## In$_{11}$Ni$_{6}$Pr$_{5}$ [Cmmm, orthorhombic]
r2SCAN meta-GGA results
volume of the unit cell (Z = 2): 946.4 Å³
volume per atom: 21.51 Å³

## CdI2-type FeI$_{2}$
HSE06+D3 results
remark: D3 may have made this false
volume of the unit cell (3 atoms): 90.81 Å³

## PbSSeSn [R$\bar{3}$m, rhombohedral]
DFT (PBEsol) results
volume of the unit cell (hexagonal axes, 24 atoms): 623.1 Å³
volume per atom: 25.96 Å³

## CaNiAsN [P4/nmm]
r²SCAN+SOC results
volume of the unit cell (Z = 2): 118.0 Å³
volume per atom: 14.75 Å³

## F$_{6}$Li$_{2}$MnNa [P2$_{1}$/c, monoclinic]
PBE+U results
volume of the unit cell (Z = 2): 232.4 Å³
volume per atom: 11.62 Å³

## In$_{2}$V$_{2}$W$_{15}$ [P4/mmm, tetragonal]
r2SCAN meta-GGA results
volume of the unit cell (19 atoms): 317.1 Å³

## In2Ga3Sb5 [C2]
SevenNet-l3i5 (machine-learned potential) results
volume of the unit cell: 646.0 Å³
number of formula units Z: 2
volume per atom: 32.30 Å³

## Ni$_{4}$SbSn [P4mm, tetragonal]
MACE-MPA-0 (machine-learned potential) results
volume of the unit cell: 87.98 Å³
number of formula units Z: 1

## AlCd$_{4}$InPt$_{2}$ [P$\bar{6}$m2, hexagonal]
r2SCAN meta-GGA results
volume of the unit cell: 155.4 Å³
number of formula units Z: 1

## C$_{4}$CrNb$_{3}$ [Pm$\bar{3}$m, cubic]
PET-OMat-S (machine-learned potential) results
volume of the unit cell: 87.78 Å³
number of formula units Z: 1
volume per atom: 10.97 Å³

## KCmS$_{4}$ [P4/nbm, tetragonal]
r2SCAN meta-GGA results
volume of the unit cell (12 atoms): 287.5 Å³
volume per atom: 23.96 Å³

## ScIr2Ga [Fm-3m]
r²SCAN+rVV10 results
volume of the unit cell: 237.6 Å³
number of atoms in the cell: 16

## CoSi [Pnma, orthorhombic]
MACE-MPA-0 (machine-learned potential) results
volume of the unit cell (8 atoms): 92.66 Å³

## Ge$_{2}$Mn$_{3}$Ni$_{7}$ [I4/mmm, tetragonal]
r2SCAN meta-GGA results
volume of the unit cell: 283.0 Å³
number of formula units Z: 2

## Mg$_{2}$Se$_{3}$Te$_{2}$Zn$_{3}$ [R3m, rhombohedral]
DFT (PBEsol) results
volume of the unit cell (hexagonal axes): 786.7 Å³
number of atoms in the cell: 30
volume per atom: 26.22 Å³

## GeMo$_{3}$ [P4/mmm, tetragonal]
optPBE-vdW results
volume of the unit cell: 62.35 Å³
number of atoms in the cell: 4
volume per atom: 15.59 Å³

## AsCHf$_{2}$ [P6$_{3}$/mmc, hexagonal]
PET-MAD-S 1.6 (machine-learned potential) results
volume of the unit cell (Z = 2): 125.8 Å³

## LiPdGaF6 [P-31c]
DFT (PBE) results
volume of the unit cell (18 atoms): 215.6 Å³
volume per atom: 11.98 Å³

## Os$_{3}$ReSi$_{4}$ [R3, rhombohedral]
r2SCAN meta-GGA results
volume of the unit cell (hexagonal axes): 322.3 Å³
number of atoms in the cell: 24

## O$_{2}$Sn [C2/m, monoclinic]
r2SCAN meta-GGA results
volume of the unit cell (Z = 8): 336.5 Å³
volume per atom: 14.02 Å³

## GeSe$_{4}$Ta [C2/m, monoclinic]
r²SCAN+rVV10 results
volume of the unit cell (24 atoms): 605.3 Å³

## S$_{2}$Se$_{4}$SiSn$_{2}$ [P3m1, trigonal]
HSE06+D3(BJ) results
volume of the unit cell: 198.9 Å³
number of formula units Z: 1

## InNSm$_{3}$ [Pm$\bar{3}$m, cubic]
PET-OMat-S (machine-learned potential) results
volume of the unit cell (5 atoms): 121.7 Å³

## HfTi3O [Pm-3m]
DFT (PBEsol) results
volume of the unit cell (Z = 1): 73.00 Å³